Calculated properties

r²SCAN+rVV10 run on Ge30Sb7 (P2/m) finished: cell volume V (74 atoms) = 1843 Å³, volume per atom = 24.90 Å³
r²SCAN+D3(BJ)-ATM+SOC run on iridium indium sulfide IrInS4 (P2/m) finished: unit cell volume (6 atoms) = 115.3 Å³, volume per atom = 19.22 Å³
PET-OMAD-S (machine-learned potential) run on Ba2Zn2Sb2O (P6_3/mmc) finished: unit-cell volume (14 atoms) = 359.2 Å³, volume per atom = 25.66 Å³
PBE+D3(BJ) run on calcium zinc fluoride CaZnF4 (Cmmm) finished: unit cell volume (12 atoms) = 166.5 Å³
PET-OMat-S+D3(BJ) (machine-learned potential) run on hafnium zirconium oxide HfZr4O10 (I4/m) finished: volume of the conventional unit cell = 327.8 Å³, number of formula units Z = 2, volume per atom = 10.93 Å³
GFN1-xTB (tight binding) run on indium gallium aluminum phosphide In2GaAlP4 (P-4m2) finished: volume of the unit cell = 190.7 Å³, number of formula units Z = 1
PET-OMAD-S (machine-learned potential) run on lanthanum molybdenum sulfide La6MoS12 (R-3) finished: conventional cell volume (hexagonal axes) = 1450 Å³, number of atoms in the cell = 57
PET-OMAD-S (machine-learned potential) run on In2AsPS6 (Pmmm) finished: cell volume (20 atoms) = 466.1 Å³
optB86b-vdW run on chalcopyrite CuFeS2 finished: cell volume V = 281.0 Å³, number of atoms in the cell = 16
HSE run on Zn2SiO4-III finished: conventional cell volume = 352.5 Å³, number of atoms in the cell = 28, volume per atom = 12.59 Å³
r²SCAN run on scandium hafnium zinc nitride Sc2HfZnN (P4/mmm) finished: cell volume V (Z = 1) = 83.35 Å³
GGA-PBEsol run on HfPdPb intermetallic (Pnma) finished: unit cell volume = 246.1 Å³, number of atoms in the cell = 12
r²SCAN+U run on strontium chromium niobium oxide Sr3Cr2NbO9 (P-3m1) finished: unit cell volume (Z = 1) = 178.2 Å³
MACE-MPA-0 (machine-learned potential) run on gallium aluminum arsenide GaAlAs2 (P3m1) finished: unit cell volume = 94.54 Å³, number of formula units Z = 1, volume per atom = 23.63 Å³
r²SCAN run on alpha-SnSe finished: unit-cell volume (8 atoms) = 226.4 Å³
r²SCAN run on LuZrF6 (Fm-3m) finished: volume of the conventional unit cell (Z = 4) = 617.6 Å³